First-principles data

[DFT (PBEsol)] SnGeSi2O8 in Immm (remark: without LO-TO splitting): top optical phonon = 878 cm-1